DFT results

When MgZn2N2 (P-3m1) is calculated with DFT (r2SCAN), the band gap's slope at 300 K (by thermal expansion) is -0.26 meV/K, the band gap's zero point shift (by thermal expansion) is -47 meV and the band gap's shift at 300 K (by thermal expansion) is -99 meV.
When Fr₂PdCl₆ (No. 225) is calculated with DFT (r2SCAN), the band gap's slope at 300 K (by vibrations at a fixed lattice) is -1.34 meV/K, the band gap's zero point shift (by vibrations at a fixed lattice) is -204 meV and the band gap's shift at 300 K (by vibrations at a fixed lattice) is -510 meV.
When LiSr₃TaO₆ (No. 167) is calculated with DFT (r2SCAN), the band gap's slope at 300 K (by vibrations at a fixed lattice) is -0.70 meV/K, the band gap's zero point shift (by vibrations at a fixed lattice) is -559 meV and the band gap's shift at 300 K (by vibrations at a fixed lattice) is -665 meV.
We ran DFT (r2SCAN) on SrCaZnAs₂ (No. 36) and found that its band gap's slope at 300 K (by vibrations at a fixed lattice) is -0.17 meV/K, its band gap's zero point shift (by vibrations at a fixed lattice) is -51 meV and its band gap's shift at 300 K (by vibrations at a fixed lattice) is -85 meV.
When SrZn₂O₃ (No. 71) is calculated with DFT (r2SCAN), the band gap's slope at 300 K (by thermal expansion) is 0.01 meV/K, the band gap's zero point shift (by thermal expansion) is -20 meV and the band gap's shift at 300 K (by thermal expansion) is -11 meV.
When Ba3TeSe2 (Immm) is calculated with DFT (r2SCAN), the band gap's slope at 300 K is -0.36 meV/K, the band gap's zero point shift is -92 meV, the band gap's shift at 300 K is -167 meV, the band gap's change from 0 to 300 K is -75 meV and the mean electronic permittivity is 5.00.
We ran DFT (r2SCAN) on cubic ruthenium ditelluride and found that its band gap's slope at 300 K is -0.31 meV/K, its band gap's zero point shift is -50 meV, its band gap's shift at 300 K is -112 meV, its band gap's change from 0 to 300 K is -62 meV and its mean electronic permittivity is 17.80.
When gamma-magnesium orthogermanate is calculated with DFT (r2SCAN), the band gap's slope at 300 K is -0.78 meV/K, the band gap's zero point shift is -618 meV, the band gap's shift at 300 K is -726 meV, the band gap's change from 0 to 300 K is -108 meV and the mean electronic permittivity is 3.20.
When rhombohedral barium titanate (No. 160) is calculated with DFT (r2SCAN), the band gap's slope at 300 K (by thermal expansion) is 0.17 meV/K, the band gap's zero point shift (by thermal expansion) is 20 meV and the band gap's shift at 300 K (by thermal expansion) is 56 meV.